Compound	Space group	Functional	Remark	Magnetic moment per formula unit [μB]
trigonal BiRh3Mn2	P-3m1	vdW-DF-C09	-	9.14
Cu2Al2TeSe3	C2	HSE06	-	0.00
orthorhombic SnMnBaS4	Fdd2	r²SCAN+rVV10	-	0.00
tetragonal Cr2PrSi2C	P4/mmm	PBEsol	4f moments left out; the magnetic order is undecided	1.0